Calculated properties

When YCoRhSi₂ (space group I-4m2, tetragonal) is calculated with r²SCAN, the 4d orbital population per Y atom (occupied states) is 2.2, the centre of gravity of the occupied Y 4d states with respect to the Fermi energy is -2.99 eV, the 3d orbital population per Co atom (occupied states) is 8.0, the centre of gravity of the occupied Co 3d states with respect to the Fermi energy is -1.95 eV, the 4d orbital population per Rh atom (occupied states) is 8.4 and the centre of gravity of the occupied Rh 4d states with respect to the Fermi energy is -3.71 eV. We ran r²SCAN on Y₂PtIn (space group P4/mmm, tetragonal) and found that its 5p orbital population per In atom (occupied states) is 2.3 and its centre of gravity of the occupied In 5p states with respect to the Fermi energy is -2.09 eV. When TiFe₆Al (space group P4/mmm, tetragonal) is calculated with r²SCAN, the 3d orbital population per Ti atom (occupied states) is 3.0, the centre of gravity of the occupied Ti 3d states with respect to the Fermi energy is -2.34 eV, the 3d orbital population per Fe atom (occupied states) is 6.8, the centre of gravity of the occupied Fe 3d states with respect to the Fermi energy is -2.67 eV, the 3p orbital population per Al atom (occupied states) is 2.6 and the centre of gravity of the occupied Al 3p states with respect to the Fermi energy is -4.05 eV. We ran r²SCAN+U on MnB2S4O16 (space group P21/c) and found that its 3d orbital population per Mn atom (occupied states) is 5.1, its occupied Mn 3d band center relative to the valence band maximum is -1.69 eV, its 2p orbital population per B atom (occupied states) is 1.1, its occupied B 2p band center relative to the valence band maximum is -8.41 eV, its 3p orbital population per S atom (occupied states) is 1.3 and its occupied S 3p band center relative to the valence band maximum is -7.22 eV. When Mn2ZrTe4 (space group C2/m) is calculated with r²SCAN+rVV10, the 5p orbital population per Te atom (occupied states) is 4.6 and the centre of gravity of the occupied Te 5p states with respect to the Fermi energy is -2.94 eV. We ran r²SCAN on Pa (space group I4/mmm, tetragonal) and found that its 6d orbital population per Pa atom (occupied states) is 2.8, its centre of gravity of the occupied Pa 6d states with respect to the Fermi energy is -1.84 eV, its 5f orbital population per Pa atom (occupied states) is 1.6 and its centre of gravity of the occupied Pa 5f states with respect to the Fermi energy is -0.91 eV. We ran r²SCAN+rVV10 on C₁₀H₁₂MnN₂O₆ (space group C2/c, monoclinic) and found that its 2p orbital population per N atom (occupied states) is 3.7, its occupied N 2p band center relative to the valence band maximum is -6.56 eV, its 1s orbital population per H atom (occupied states) is 0.7, its occupied H 1s band center relative to the valence band maximum is -6.67 eV, its 3d orbital population per Mn atom (occupied states) is 5.2 and its occupied Mn 3d band center relative to the valence band maximum is -1.44 eV. We ran r²SCAN+rVV10 on C18H20CuN6O14 (space group P-1) and found that its 3d orbital population per Cu atom (occupied states) is 9.2, its occupied Cu 3d band center relative to the valence band maximum is -2.00 eV, its 2p orbital population per C atom (occupied states) is 2.6, its occupied C 2p band center relative to the valence band maximum is -5.55 eV, its 2p orbital population per O atom (occupied states) is 4.5 and its occupied O 2p band center relative to the valence band maximum is -3.96 eV.